DFT results

lanthanum chromium oxide La<sub>2</sub>CrO<sub>6</sub> (C2/c), conduction electrons | HSE06 with spin–orbit coupling (remark: The electrons are so heavy that they may hop rather than move in bands, which the calculation assumes) | highest power factor over relaxation time (300 K): 9.9 ×10¹⁰ W/(m K² s) | highest power factor over relaxation time (600 K): 14 ×10¹⁰ W/(m K² s)
potassium palladium selenide K<sub>2</sub>PdSe<sub>2</sub> (Immm), hole carriers | HSE06 with spin–orbit coupling | highest power factor over relaxation time (300 K): 16 ×10¹⁰ W/(m K² s) | highest power factor over relaxation time (600 K): 35 ×10¹⁰ W/(m K² s) | highest power factor over relaxation time (900 K): 58 ×10¹⁰ W/(m K² s)